Crystal, Space group, System, Method, Result
spinel zinc gallate, Fd-3m, nitrogen-for-oxygen substitution (N_O), r2SCAN with HSE06 band edges, transition level above valence band (+3/+2) 0.60 eV; transition level below conduction band (+3/+2) 3.80 eV
ZnIn2Se2S2, P1, indium-on-zinc antisite (In_Zn), r2SCAN+rVV10 with HSE06 band edges, transition level above valence band (+1/0) 2.15 eV; transition level below conduction band (+1/0) 0.03 eV